DFT results

According to PBEsol, harmonic, at constant volume, HfSiSe [P4/nmm] has a harmonic heat capacity at 298 K by PBEsol of 68.1 J/(mol K).